* rhombohedral SnAg₄P₁₀ [#160]: r2SCAN wavelength (dip in reflectance) 630 nm, reflectance (dip in reflectance) 36 %